At the r2SCAN+rVV10 level, CaBi3 [Cmcm] shows a principal EFG component Vzz at the Ca site of 0.95 ×10²¹ V/m², an EFG asymmetry parameter η at the Ca site of 0.04, an absolute value of the nuclear quadrupole coupling constant of calcium of 0.937 MHz and a highest Ca NQR frequency of 0.201 MHz.
At the r2SCAN level, Y2Rh5AgB2 [P4/mbm] shows a principal EFG component Vzz at the Y site of 8.32 ×10²¹ V/m², an EFG asymmetry parameter η at the Y site of 0.57, a principal EFG component Vzz at the Ag site of -0.53 ×10²¹ V/m², an EFG asymmetry parameter η at the Ag site of 0.00, a principal EFG component Vzz at the B site of 0.46 ×10²¹ V/m² and an EFG asymmetry parameter η at the B site of 0.57.
According to r2SCAN+U, Rb2AgFeF6 [Fm-3m] has a principal EFG component Vzz at the Rb site of 0.00 ×10²¹ V/m², a principal EFG component Vzz at the Ag site of 0.128 ×10²¹ V/m², an EFG asymmetry parameter η at the Ag site of 0.00, a principal EFG component Vzz at the Fe site of -0.014 ×10²¹ V/m², an EFG asymmetry parameter η at the Fe site of 0.00 and a principal EFG component Vzz at the F site of 7.96 ×10²¹ V/m².
According to r2SCAN, ScNbAs [Pnma] has a principal EFG component Vzz at the Sc site of 0.85 ×10²¹ V/m², an EFG asymmetry parameter η at the Sc site of 0.63, an absolute value of the nuclear quadrupole coupling constant of scandium of 4.50 MHz, a highest Sc NQR frequency of 0.924 MHz, a principal EFG component Vzz at the Nb site of -3.20 ×10²¹ V/m² and an EFG asymmetry parameter η at the Nb site of 0.23.
At the r2SCAN level, Ti4Mo2C3S3 [C2/c] shows a principal EFG component Vzz at the Mo site of 3.48 ×10²¹ V/m², an EFG asymmetry parameter η at the Mo site of 0.12, an absolute value of the nuclear quadrupole coupling constant of molybdenum of 1.85 MHz and a highest Mo NQR frequency of 0.554 MHz.
At the r2SCAN level, Ag2MgF4 [I4/mmm] shows a principal EFG component Vzz at the Ag site of -5.08 ×10²¹ V/m², an EFG asymmetry parameter η at the Ag site of 0.00, a principal EFG component Vzz at the Mg site of 0.37 ×10²¹ V/m², an EFG asymmetry parameter η at the Mg site of 0.00, an absolute value of the nuclear quadrupole coupling constant of magnesium of 1.80 MHz and a highest Mg NQR frequency of 0.541 MHz.
According to r2SCAN+U+rVV10, CaMn5I12 [C2/m] has a principal EFG component Vzz at the Ca site of 0.135 ×10²¹ V/m², an EFG asymmetry parameter η at the Ca site of 0.01, an absolute value of the nuclear quadrupole coupling constant of calcium of 0.133 MHz and a highest Ca NQR frequency of 0.029 MHz.
At the r2SCAN+rVV10 level, BaPaBr6 [C2/m] shows a principal EFG component Vzz at the Ba site of -6.45 ×10²¹ V/m², an EFG asymmetry parameter η at the Ba site of 0.73, an absolute value of the nuclear quadrupole coupling constant of barium of 36.8 MHz and a highest Ba NQR frequency of 20.0 MHz.
According to r2SCAN+U, AgCo2GaF8 [C2/m] has a principal EFG component Vzz at the Ag site of 8.66 ×10²¹ V/m², an EFG asymmetry parameter η at the Ag site of 0.87, a principal EFG component Vzz at the Co site of 8.19 ×10²¹ V/m², an EFG asymmetry parameter η at the Co site of 0.40, an absolute value of the nuclear quadrupole coupling constant of cobalt of 83.1 MHz and a highest Co NQR frequency of 17.5 MHz.
According to r2SCAN, ZrRu3C [Pm-3m] has a principal EFG component Vzz at the Zr site of 0.00 ×10²¹ V/m², a principal EFG component Vzz at the Ru site of -2.70 ×10²¹ V/m², an EFG asymmetry parameter η at the Ru site of 0.00, an absolute value of the nuclear quadrupole coupling constant of ruthenium of 30.0 MHz, a highest Ru NQR frequency of 8.99 MHz and a principal EFG component Vzz at the C site of 0.00 ×10²¹ V/m².
According to r2SCAN, Ba2Ag5Au3 [Ibam] has a principal EFG component Vzz at the Ba site of 2.18 ×10²¹ V/m², an EFG asymmetry parameter η at the Ba site of 0.25, an absolute value of the nuclear quadrupole coupling constant of barium of 12.5 MHz and a highest Ba NQR frequency of 6.29 MHz.
According to r2SCAN+rVV10, CaLa2SbN [P4/mmm] has a principal EFG component Vzz at the Ca site of -7.80 ×10²¹ V/m², an EFG asymmetry parameter η at the Ca site of 0.00, an absolute value of the nuclear quadrupole coupling constant of calcium of 7.69 MHz, a highest Ca NQR frequency of 1.65 MHz, a principal EFG component Vzz at the La site of -31.2 ×10²¹ V/m² and an EFG asymmetry parameter η at the La site of 0.08.
At the r2SCAN level, ordered Ba0.5Ca0.5 [P4/nmm] shows a principal EFG component Vzz at the Ba site of -0.73 ×10²¹ V/m², an EFG asymmetry parameter η at the Ba site of 0.00, an absolute value of the nuclear quadrupole coupling constant of barium of 4.16 MHz, a highest Ba NQR frequency of 2.08 MHz, a principal EFG component Vzz at the Ca site of 0.79 ×10²¹ V/m² and an EFG asymmetry parameter η at the Ca site of 0.00.
According to r2SCAN, Ca2SiS8O28 [P2_1/c] has a principal EFG component Vzz at the Ca site of 1.87 ×10²¹ V/m², an EFG asymmetry parameter η at the Ca site of 0.64, an absolute value of the nuclear quadrupole coupling constant of calcium of 1.85 MHz, a highest Ca NQR frequency of 0.379 MHz, a principal EFG component Vzz at the Si site of 0.98 ×10²¹ V/m² and an EFG asymmetry parameter η at the Si site of 0.36.
According to r2SCAN, CaIrGa [Imma] has a principal EFG component Vzz at the Ca site of 0.33 ×10²¹ V/m², an EFG asymmetry parameter η at the Ca site of 0.21, an absolute value of the nuclear quadrupole coupling constant of calcium of 0.328 MHz, a highest Ca NQR frequency of 0.070 MHz, a principal EFG component Vzz at the Ga site of 9.92 ×10²¹ V/m² and an EFG asymmetry parameter η at the Ga site of 0.41.
At the r2SCAN+rVV10 level, La2PtTe [R3m] shows a principal EFG component Vzz at the Te site of 5.75 ×10²¹ V/m² and an EFG asymmetry parameter η at the Te site of 0.00.